Calculated properties

V₂Cu₅Pd (C222, No. 21) was studied in optB86b-vdW (remark: not the ground state; doubtful: it includes the strain energy of another functional's geometry), where its mixing energy relative to VPd₃ and VCu₃ in the I4/mmm structure equals 13.84 meV atom⁻¹.